First-principles data

tetragonal Al₅PtIr₄ [P4/mmm, No. 123] / DFT-r2SCAN / ΔE_hull: 31 meV atom⁻¹ / cohesive energy of the solid: 6.23 eV/atom / density of states at the Fermi level: 0.17 per eV per atom / γ_bare: 4.0 mJ/(mol K²) / density ρ: 13.37 g/cm3 / formation energy with SOC: -0.991 eV/atom
orthorhombic KInTe₂O₆ [Pnma, No. 62] / DFT-r2SCAN / isochoric molar heat capacity at 50 K: 54 J/(mol K) / isochoric molar heat capacity at 100 K: 110 J/(mol K) / isochoric molar heat capacity at 200 K: 170 J/(mol K) / isochoric molar heat capacity at 298 K: 200 J/(mol K) / isochoric molar heat capacity at 600 K: 233 J/(mol K) / isochoric molar heat capacity at 1000 K: 243 J/(mol K)